orthorhombic Ge2PdZr5 (#63) | r2SCAN | modulus of rigidity (G): 54 GPa | Young's modulus: 143 GPa
YAgCuPb (F-43m) | PBEsol | single-crystal elastic constant C44: 36.50 GPa | Poisson's ratio ν_H in the Hill approximation: 0.390
orthorhombic Ba2InS5Sc (#36), temp. 600 K | r2SCAN+rVV10 | single-grain lattice thermal conductivity κ_l (a axis, 100 nm grain): 1.4 W/(m·K) | single-grain lattice thermal conductivity κ_l (b axis, 100 nm grain): 0.61 W/(m·K) | intragranular κ_lat along the c axis (grain size 100 nm): 0.77 W/(m·K)
tetragonal ordered Hf3In0.75Al0.25 (#123) | r2SCAN | free-carrier plasma frequency: 3.12 eV | Fermi-surface rms average of v_F: 3.30 ×10⁵ m/s | ρ·λ: 17.5 ×10⁻¹⁶ Ω m² | lowest plasma frequency ω_p: 3.02 eV | plasma frequency along the direction where it is highest: 3.17 eV | electrical resistivity times electron mean free path (ρ·λ) for transport along the best axis: 16.7 ×10⁻¹⁶ Ω m²
rhombohedral Al2CO (#166), p-type conduction | HSE06 with spin–orbit coupling | S at carrier concentration 1e+18 cm⁻³ and T = 900 K: 703 μV/K | S at carrier concentration 1e+19 cm⁻³ and T = 900 K: 505 μV/K | S at carrier concentration 1e+20 cm⁻³ and T = 900 K: 306 μV/K | S at carrier concentration 1e+21 cm⁻³ and T = 900 K: 112 μV/K
tetragonal AgGaTe2 (#115), conduction-band electrons | HSE06 with spin–orbit coupling | S at carrier concentration 1e+18 cm⁻³ and T = 300 K: -174 μV/K | S at carrier concentration 1e+19 cm⁻³ and T = 300 K: -96 μV/K | S at carrier concentration 1e+20 cm⁻³ and T = 300 K: -51 μV/K
hexagonal IrY (#194) | r2SCAN+D3(BJ) | E_form: -0.78 eV/atom; vs measured: IrY (phase not stated): formation enthalpy -132 kJ/mol, or -0.683 eV/atom (298 K, high temperature calorimetry)
tetragonal Cs2KO7Pa2 (#139) | r2SCAN | volume: 19.2 Å^3/atom